DFT results

Calculations on the (010) surface of UOsB4 (Cmmm) (ending in U over 2 B) with r²SCAN yield a surface energy γ of 2.62 J m-2.